Computed values

Q: What does r2SCAN+rVV10 give for K (110) on top of Al-terminated 211 MAX-structured Ti2AlC (0001)?
A: The work of separation is 0.69 J/m², the work of adhesion (at most twice the metal's surface energy) is 0.26 J/m², the contact angle is 0 degrees and the spacing is 3.11 Å.